Computed values

Within r2SCAN+rVV10, PtSe2(0001) on Bi2GeTe4(0001) is found to have a shortest distance across of 3.47 Å. R-3m PdCoO2(01-12) on Fd-3m ZnGa2O4(110) was studied in r2SCAN+rVV10, where its shortest distance across equals 1.91 Å and its interface dipole equals -0.25 eV. NbP(001) on LaZn(100) was studied in r2SCAN+rVV10, where its shortest distance across equals 2.54 Å. NdMg2(100) on PbZrO3(001) was studied in r2SCAN+rVV10, where its shortest distance across equals 2.11 Å and its interface dipole equals 1.44 eV. Within r2SCAN+rVV10, Pnnm CuSe2(001) on 4H SiC(10-10) is found to have a shortest distance across of 2.00 Å and an interface dipole of 0.07 eV. Cr2AlC(0001) on CuAlTe2(110) was studied in r2SCAN+rVV10, where its shortest distance across equals 2.44 Å and its interface dipole equals 0.567 eV. Nb4O5(100) on BeO(11-20) was studied in r2SCAN+rVV10, where its shortest distance across equals 1.58 Å and its interface dipole equals 0.49 eV. TbHg(100) on ZnAl2O4(100) was studied in r2SCAN+rVV10, where its shortest distance across equals 2.19 Å and its interface dipole equals -2.57 eV.